Computed values

Task: estimate the r2SCAN+rVV10 result for RbLiSe (P4/nmm, #129).
Answer: number of 4p electrons per rubidium atom in filled states 6.0, centroid of the occupied Rb 4p PDOS (E_VBM = 0) -10.79 eV, number of 4p electrons per selenium atom in filled states 5.4 and centroid of the occupied Se 4p PDOS (E_VBM = 0) -0.97 eV

Task: estimate the r2SCAN result for Th8Al4H11 (P-42m, #111).
Answer: number of 6d electrons per thorium atom in filled states 2.7, DOS-weighted average of E − EF over occupied Th 6d states -2.80 eV, number of 5f electrons per thorium atom in filled states 0.5, DOS-weighted average of E − EF over occupied Th 5f states -2.01 eV, number of 3p electrons per aluminum atom in filled states 2.1 and DOS-weighted average of E − EF over occupied Al 3p states -1.62 eV